Calculated properties

According to DFT-HSE06, Al4P3As in R3m (-1% biaxial strain in the (0001) plane) has a theoretical direct gap E_g,dir of 2.995 eV.
According to r²SCAN+U+rVV10, V3TeI4Br3 in P1 has a heat of formation of -0.7 eV per atom.
At the DFT-r2SCAN level, Fe3Co4Ga in P4/mmm shows a reflectance dip wavelength of 460 nm and a reflectance R(λ_dip) of 53 %.
At the DFT-PBEsol level, TaTi2InB in P4/mmm shows a heat of formation of -0.3 eV per atom.
At the rigid-ion Morse (force field) level, Al2ZrO5 in Cmcm (remark: without LO-TO splitting) shows a highest Γ-point phonon frequency of 1025 cm-1.
According to DFT-HSE06, BaLa4Si3O13 in P6_3 has an ε_inf of 3.37, a n of 1.83, an optical anisotropy Δn of 0.025, a reflectance in the transparent region below the gap of 0.087 and an electronic polarizability of 32.0 Å³ per formula unit.
At the r²SCAN+U level, Ca2HfVO6 in C2/m shows a second-order elastic constant C44 of 86.9 GPa, a second-order elastic constant C55 of 116 GPa, a second-order elastic constant C66 of 71.3 GPa, a second-order elastic constant C15 of 21.7 GPa, a second-order elastic constant C25 of -18.9 GPa and a second-order elastic constant C35 of -18.9 GPa.
According to HSE06 + spin-orbit coupling, holes in stannite CuZn2GaSe4 in I-42m has a maximum S²σ/τ at 300 K of 9.2 ×10¹⁰ W/(m K² s), a maximum S²σ/τ at 600 K of 33 ×10¹⁰ W/(m K² s) and a maximum S²σ/τ at 900 K of 60 ×10¹⁰ W/(m K² s).
According to DFT-PBEsol, ZrPtPdZn in I-4m2 has a lowest optical-branch frequency at the BZ center (negative for an imaginary mode) of 113.1 cm-1.
According to RPBE, Zr4CoCu3(001) surface in Pmm2 has a RPBE ΔE_ads(*H) of -0.61 eV, a RPBE ΔE_ads(*Cl) of -2.23 eV and a hydrogen adsorption energy minus chlorine adsorption energy calculated with the RPBE functional of 1.62 eV.
At the DFT-PBEsol level, hexagonal AgNiO2 in P6_3/mmc shows a current-weighted carrier mean free path ℓ (300 K) of 1.6 nm and a transport spin polarization P (majority minus minority) of 0.0 %.
At the DFT-HSE06 level, Ba3EuIr2O9 in C2/c shows a theoretical E_gap of 0.3 eV.
According to DFT-HSE06, K3LiHg2F9 in P-3m1 has a theoretical energy gap for one spin direction of 4.37 eV.
According to DFT-r2SCAN, MgNb3Ir4 in P4/mmm has an unscreened Drude plasma energy of 6.58 eV, a minimum unscreened plasma energy over polarizations of 6.03 eV, a lowest-energy plasmon of 13.29 eV, a solar energy absorption of an opaque layer of 37 %, a daylight transmission at 10 nm thickness of 14 % and a spectral width of the hyperbolic regime of 0.00 eV.
At the DFT-PBEsol level, KBiCl6 in R-3m shows an effective mass of electrons of 0.44 m0.
At the r²SCAN+rVV10 level, C7H9BrCuN(100) surface in C2/c (2 H termination above 2 H and 2 C) shows a surface energy per unit area of 0.1 J/m².